DFT results

When MgMnTi(PO4)3 (space group Cc) is calculated with PBEsol+U (remark: signs depend on the cell's orientation), the piezoelectric coefficient e11 is -0.17 C/m2, the piezoelectric coefficient e12 is -0.17 C/m2, the piezoelectric coefficient e13 is -0.07 C/m2, the piezoelectric coefficient e15 is 0.16 C/m2, the piezoelectric coefficient e24 is 0.13 C/m2 and the piezoelectric coefficient e26 is -0.15 C/m2.
We ran DFT-PBEsol on the (110) surface of Zr4AuIn3 (space group P4/mmm) (6.6 Å film) (remark: doubtful) and found that its DOS near E_F (about ±0.2 eV) is 1.010 states/eV per atom.
When Mo2RuAl intermetallic (space group Immm) is calculated with DFT (r2SCAN), the Mo 4d contribution to N(E_F) in states per eV per Mo atom is 0.58, the Ru 4d contribution to N(E_F) in states per eV per Ru atom is 0.40 and the Al 3p contribution to N(E_F) in states per eV per Al atom is 0.075.
We ran hybrid DFT (HSE06) on CsRbAu2SSe (space group Pm) and found that its lattice parameter a is 5.811 Å, its b is 5.306 Å, its c is 15.07 Å, its D_calc is 5.170 g/cc, its average nearest-neighbor distance ⟨d_NN⟩ is 2.727 Å and its average nearest-neighbor distance around Au (CN = 4) is 2.646 Å.
We ran r²SCAN with spin–orbit coupling on electrons in NaIn intermetallic (space group Fd-3m) (remark: The undoped crystal's own electrons and holes change the coefficient by 10 μV/K or more up to 10²¹ per cm³ at 300 K, up to 10²¹ at 600 K and up to 10²¹ at 900 K, and the second set's often at heavier doping and lower temperature too. Those values hang on the overlap, and on giving electrons and holes the same relaxation time. r2SCAN can close a real gap. HSE06 gives these bands no gap) and found that its absolute Seebeck coefficient S(T = 300 K) at doping level N = 1e+18 cm⁻³ is -13 μV/K, its absolute Seebeck coefficient S(T = 300 K) at doping level N = 1e+19 cm⁻³ is -14 μV/K, its absolute Seebeck coefficient S(T = 300 K) at doping level N = 1e+20 cm⁻³ is -15 μV/K and its absolute Seebeck coefficient S(T = 300 K) at doping level N = 1e+21 cm⁻³ is -20 μV/K.
We ran DFT (r2SCAN) on Mg3Ir3Cu2B (space group P-62m) and found that its unsigned quadrupole coupling constant (QCC) of Cu is 23.9 MHz, its position of the highest-frequency peak in the copper NQR spectrum is 12.0 MHz and its quadrupole asymmetry parameter for boron is 0.00.
When the iron uranium oxide FeUO4 (space group Pca2_1) is calculated with r²SCAN+U (remark: without LO-TO splitting), the highest phonon wavenumber at q = 0 (without LO–TO splitting) is 735 cm^-1.
When DyVO4 (space group I41/amd) is calculated with PBE0, the largest local spin magnetic moment μ_spin is 4.940 Bohr magnetons. Measurements on it find an ordered moment of 9 μB (for Dy, 1.85 K).